Calculated properties

| Compound | Symmetry | Theory | Remark | Result |
|---|---|---|---|---|
| Ba6RuOsN6O | R3 | LDA | - | magnetic moment 0.01 μB per formula unit |
| ScTiN2 | I41/amd | r²SCAN | - | net magnetic moment per formula unit 0.00 μB |
| Sr7ZnSn8O24 | P-4m2 | r2SCANh | - | magnetic moment 0.00 μB/formula unit |
| CaAg2 | Imma | r²SCAN | - | net moment per formula unit 0.00 μB |
| EuZn2 | Imma | GGA-PBEsol | other calculations of this phase find no net moment | magnetic moment 7.10 μB/formula unit |
| PtTe4 | C2/m | r2SCAN+rVV10 | - | net moment per formula unit 0.00 μB |
| Ni4BiB3O10 | Cm | r²SCAN | - | total magnetic moment 0.00 μB/formula unit |
| TaGa2Ge2 | I4/mmm | r²SCAN | - | total magnetic moment 0.00 μB/formula unit |